{"formula": "Pb5ZrTi4O15", "sg": "Cmm2, No. 35", "case": "(010) slab, a half-occupied layer of O termination above PbTiO, 2 O, PbTiO, 2 O and PbZrO, from the bulk band edges", "xc": "HSE06", "surface electron affinity (EA) [eV]": 3.3}
{"formula": "K2O", "case": "two-dimensional structure", "xc": "r2SCAN", "electron affinity (EA) [eV]": 0.9}
{"formula": "BaSb2O6", "sg": "P-31m, No. 162", "case": "(10-11) slab, 2 O termination above Sb, from the bulk band edges", "xc": "r2SCAN", "surface electron affinity (EA) [eV]": 3.9}
{"formula": "SrCaHgAs2", "sg": "Cmc21", "case": "(010) surface, 17.0 Å film", "xc": "HSE06", "surface electron affinity (EA) [eV]": 2.2}
{"formula": "Ag2W2O7", "sg": "P-1, No. 2", "case": "(011) slab, Ag termination above O, from the bulk band edges", "xc": "HSE06", "surface electron affinity (EA) [eV]": 3.4}
{"formula": "Th2N2Te", "sg": "I4/mmm, No. 139", "case": "(101) slab, Th termination above N, from the bulk band edges", "xc": "HSE06", "surface electron affinity (EA) [eV]": 0.9}
{"formula": "Ag2ZrTe3", "sg": "C2/m", "case": "(100) surface, ending in Ag over Te, from the bulk band edges", "xc": "HSE06", "surface electron affinity (EA) [eV]": 4.0}
{"formula": "AuGaS2", "sg": "Cc", "case": "(010) surface, 4.2 Å film", "xc": "r2SCAN", "surface electron affinity (EA) [eV]": 3.7}
{"formula": "α-FeF3", "case": "(10-14) slab, F termination above FeF, from the bulk band edges", "xc": "HSE06", "surface electron affinity (EA) [eV]": 6.8}
{"formula": "ZnSnP2", "sg": "P-4m2, No. 115", "case": "(001) slab, a half-occupied layer of Zn termination above P, from the bulk band edges", "observed": "ZnSnP2 (chalcopyrite, I-42d): surface electron affinity 4.25 eV", "xc": "HSE06", "surface electron affinity (EA) [eV]": 3.7}
{"formula": "ZrS", "sg": "I41md, No. 109", "case": "(001) slab, Zr termination above S, from the bulk band edges", "xc": "r2SCAN", "surface electron affinity (EA) [eV]": 4.3}
{"formula": "In4GaP4As", "sg": "Imm2", "case": "(010) surface, 4.1 Å film", "xc": "PBEsol", "surface electron affinity (EA) [eV]": 4.0}
{"formula": "Ca7CuPt2O12", "sg": "C2, No. 5", "case": "(100) slab, a half-occupied layer of O termination above a half-occupied layer of O and Ca3Cu, from the bulk band edges", "xc": "r2SCAN", "surface electron affinity (EA) [eV]": 3.5}
{"formula": "TaNbO5", "sg": "Cc", "case": "(20-1) surface, ending in O over O, O, Ta, half a plane of O and Nb, from the bulk band edges", "xc": "HSE06", "surface electron affinity (EA) [eV]": 6.2}
{"formula": "Be2GeSiAs4", "sg": "I-4", "case": "(001) surface, ending in half a plane of As over BeGe, from the bulk band edges", "xc": "r2SCAN", "surface electron affinity (EA) [eV]": 4.5}
{"formula": "SnO", "sg": "Pca21, No. 29", "case": "two-dimensional structure, 1L", "observed": "SnO (P4/nmm): surface electron affinity 3.8 eV (printed film about 4 nm thick, UPS)", "xc": "r2SCAN+SOC", "surface electron affinity (EA) [eV]": 2.6}